r²SCAN+rVV10 gives SnS [Amm2] a CIELAB lightness L* of 73, a CIE 1976 a* coordinate of -1, a CIELAB b* of 0.00 and a metric chroma C*$_{ab}$ of 1.

r²SCAN+rVV10 gives C$_8$H$_{10}$N$_2$O$_2$ [P2$_1$] an energy separation ΔE to the next valence band of 0.01 eV.

DD-RSH-CAM gives interstitial Y in Y3AlO6 [Cmc21] a transition level ε(0/-1) measured from the VBM of 7.06 eV.

r²SCAN predicts that Sr$_2$Pt(OH)$_8$(010) [P2$_1$/c] (top layer H, then O) has an out-of-plane displacement of outer hydrogen atoms (positive away from the slab centre) of 0.43 Å.

r²SCAN+SOC gives electrons in K2NaBP2 [C2/m] a peak τ-scaled power factor σS²/τ at room temperature of 10 ×10¹⁰ W/(m K² s), a peak τ-scaled power factor σS²/τ at 600 K of 19 ×10¹⁰ W/(m K² s) and a peak τ-scaled power factor σS²/τ at 900 K of 24 ×10¹⁰ W/(m K² s).

r²SCAN+rVV10 gives Sr$_2$RhAs [P2$_1$/m] a ΔH$_f$ of -0.8 eV/atom.

r²SCAN+U predicts that MnAlIrO$_6$ [P-31c] (at 600 K) (remark: metallic, and in good metals electrons carry most of the heat; the lattice part leaves out scattering by electrons, so may be too high) has a κ$_{lat}$ (a axis) of 4.8 W m-1 K-1, a lattice thermal conductivity along the b axis of 4.8 W m-1 K-1 and a phonon thermal conductivity parallel to c of 3.7 W m-1 K-1.

r²SCAN+rVV10 predicts that RbAgNbBr$_6$ [P-31c] has a depth of the opposite-spin VBM below the overall VBM of 0.96 eV and a CBM offset between the two spin channels of 0.47 eV.

LDA predicts that Ba$_3$CuN$_2$O [P4/mmm] has a lowest q = 0 optical phonon frequency ν$_{opt}$ (minus sign if imaginary) of 62.60 1/cm.

r²SCAN predicts that AgCuF$_3$ [P-1] has a gravimetric heat capacity at constant volume (298 K) of 0.489 kJ/(kg K).

r²SCAN predicts that Ni6RhPt [P4/mmm] has a Fermi-level DOS including spin-orbit effects of 1.17 per eV per atom and a cohesive energy with SOC of 4.76 eV/atom.

r²SCAN gives CdIn$_2$Se$_4$ [I-42m] a temperature derivative of the conduction band minimum energy at room temperature without thermal expansion of -0.24 meV/K, a zero-point renormalization of the conduction band minimum at fixed lattice parameters of -27 meV and a CBM renormalization at room temperature without thermal expansion of -84 meV.

GLLB-SC gives NaAg2AlF6 [Fm-3m] (at 6 GPa) a computed direct gap E$_g$,dir of 5.745 eV.

r²SCAN predicts that CaCuSn$_2$ [Immm] has an absorptive part of the interband relative permittivity at 3 eV of 14 and an absorptive part of the interband relative permittivity at 5 eV of 5.7.

LDA gives rock-salt CdS [Fm-3m] (+1% biaxial strain in the (110) plane) a lowest q = 0 optical phonon frequency ν$_{opt}$ (minus sign if imaginary) of 122.9 1/cm.

r²SCAN gives Rb$_2$CdSnO$_4$ [I-4] a ΔH$_f$ of -1.6 eV/atom.

HSE06+SOC gives CB electrons in PbS [Cmcm] a peak τ-scaled power factor σS²/τ at room temperature of 24 ×10¹⁰ W/(m K² s), a peak τ-scaled power factor σS²/τ at 600 K of 66 ×10¹⁰ W/(m K² s) and a peak τ-scaled power factor σS²/τ at 900 K of 110 ×10¹⁰ W/(m K² s).

GGA-PBEsol predicts that SrCaAuP [F-43m] has a lowest q = 0 optical phonon frequency ν$_{opt}$ (minus sign if imaginary) of 78.58 1/cm and a birefringence (n$_e$ − n$_o$) of 0.000.

SevenNet-0 (machine-learned potential) gives ordered Sn$_{0.5}$Ge$_{0.25}$Si$_{0.25}$ [Pmm2] (remark: doubtful: it relaxed to a cell whose proportions differ from the given one's by over 8%) a volume of 28 A^3/atom.

GGA-PBEsol predicts that Na$_2$HgSe$_2$ [I4/mmm] (-0.8% biaxial strain in the (001) plane) (remark: without LO-TO splitting) has a highest-frequency Γ mode without LO–TO splitting of 257 1/cm.

r²SCAN+rVV10 gives Ba8Bi5At [I-4] a convex hull distance ΔE$_{hull}$ of 0.0 meV/atom, a theoretical density of 6.49 g/cm3 and a spin-orbit-corrected formation energy per atom of -1.282 eV/atom.

optB86b-vdW gives YAgAu$_2$ [P4/mmm] a DOS near E$_F$ (about ±0.2 eV) of 0.620 states/eV per atom and an average band velocity magnitude at E$_F$ of 5.588 10⁵ m/s.

r²SCAN+rVV10 predicts that RbKCeBr$_6$ [P-31c] has a normalized first moment of the occupied Ce 4f projected density of states about the VBM of -0.63 eV, an occupation n_4p per Br atom of 5.4 and a normalized first moment of the occupied Br 4p projected density of states about the VBM of -0.94 eV.

r²SCAN+rVV10 predicts that ZrGeTe$_3$Se [Cmc2$_1$] has a convex hull distance ΔE$_{hull}$ of 6 meV/atom, an atomisation energy per atom of 4.07 eV/atom, a theoretical density of 5.94 g/cm3 and a spin-orbit-corrected formation energy per atom of -0.694 eV/atom.